Calculated properties

With r2SCAN+D3(BJ), we obtain for LiAlTe2O8 (C2/m) a volume of the unit cell (24 atoms) of 290.3 Å³ and a volume per atom of 12.10 Å³.
With PBEsol, we obtain for Mg5Se4Te (I4/mmm, tetragonal) a unit cell volume (20 atoms) of 428.1 Å³.
Calculations on intermetallic AlCu (Cmcm, orthorhombic) with r²SCAN yield a unit cell volume (Z = 4) of 106.5 Å³.
Calculations on Ti6RhPd (Pm-3) with HSE06 yield a volume of the conventional unit cell (8 atoms) of 125.8 Å³.
Calculations on intermetallic CaHfGa (P4/nmm, tetragonal) with vdW-DF3-opt2 yield a unit cell volume (Z = 2) of 146.4 Å³.
Calculations on Sr2HgTeO6 (P21/c) with r²SCAN yield a cell volume of 289.0 Å³ and a number of formula units Z of 2.
With MS0, we obtain for intermetallic Mg2LuAg (F-43m, cubic) a unit cell volume of 337.4 Å³ and a number of atoms in the cell of 16.
With r²SCAN, we obtain for Ta2C (ditantalum carbide) (Pnnm, orthorhombic) a unit cell volume of 82.64 Å³, a number of atoms in the cell of 6 and a volume per atom of 13.77 Å³.
Calculations on intermetallic Sn2CuIn (P4/mmm, tetragonal) with LDA yield a unit cell volume (4 atoms) of 85.39 Å³.
With r²SCAN, we obtain for intermetallic Ti4VGa5 (P4/mmm, tetragonal) a unit cell volume (Z = 1) of 152.1 Å³.
Calculations on the aluminum bismuth oxide AlBiO4 (Cmmm, orthorhombic) with LDA yield a unit-cell volume (12 atoms) of 131.5 Å³.
Calculations on Si2CGe (Cm) with PBE yield a volume of the unit cell (24 atoms) of 357.0 Å³.
Calculations on Be3SeTe3Zn (R3m, rhombohedral) with SevenNet-l3i5 (machine-learned potential) yield a unit cell volume (hexagonal axes) of 555.4 Å³ and a number of atoms in the cell of 24.
With PBEsol, we obtain for N4OTi4 (I4/m, tetragonal) a conventional cell volume (18 atoms) of 177.3 Å³.
With MACE-MPA-0 (machine-learned potential), we obtain for intermetallic Mn3Pd4In (I4/mmm, tetragonal) (remark: not the ground state) a volume of the conventional unit cell of 253.0 Å³ and a number of atoms in the cell of 16.
With r2SCAN+rVV10, we obtain for Ag2CdSe3SiTe (Cm, monoclinic) a unit-cell volume (Z = 2) of 424.5 Å³ and a volume per atom of 26.53 Å³.